Simulation summary

With r2SCAN meta-GGA, we obtain for SrAg₄Ge₂ (Cmmm, no. 65) a unscreened plasma energy of free electrons of 5.71 eV, a least unscreened plasma energy over polarisations of 4.94 eV, a lowest plasmon of 11.54 eV, a plasmonic quality −ε1/ε2 at 633 nm of 0.56, a sunlight absorbed by an opaque piece of 37 % and a daylight through a 10 nm film of 39 %.

Calculations on Ru₃AlGe₂ (P4/mmm, no. 123) with r2SCAN meta-GGA yield a unscreened plasma energy of free electrons of 6.35 eV, a least unscreened plasma energy over polarisations of 5.64 eV, a sunlight absorbed by an opaque piece of 44 %, a daylight through a 10 nm film of 29 % and a mean interband ε2 from 800 to 2500 nm of 5.9.

Calculations on Sc6As3P2Se (C2/m) with r2SCAN meta-GGA yield a unscreened plasma energy of free electrons of 3.39 eV, a least unscreened plasma energy over polarisations of 3.30 eV, a lowest plasmon of 0.81 eV, a width of clear window above plasmon of 0.00 eV, a sunlight absorbed by an opaque piece of 61 % and a daylight through a 10 nm film of 34 %.

With r2SCAN meta-GGA, we obtain for VCrMnRu (F-43m) a unscreened plasma energy of free electrons of 1.84 eV, a lowest plasmon of 9.51 eV, a sunlight absorbed by an opaque piece of 41 %, a daylight through a 10 nm film of 12 % and a mean interband ε2 from 800 to 2500 nm of 44.